First-principles data

I1 Ni1 Se2 (No. 12) was studied in r2SCAN+rVV10, where its layer spacing in the crystal equals 9.82 Å and its shortest contact between layers equals 4.00 Å.
lithium propanoate (No. 14) was studied in r2SCAN+rVV10, where its layer spacing in the crystal equals 9.44 Å and its shortest contact between layers equals 2.44 Å.